Calculated properties

| Compound | Space group | Theory | Distance to the convex hull [meV per atom] | N(EF) [per eV per atom] | γ_bare [mJ/(mol K²)] | Density [g/cm^3] |
|---|---|---|---|---|---|---|
| AgNi(O2)2 | P-1, no. 2 | r²SCAN+U | 158 | 0.28 | 4.02 | 5.94 |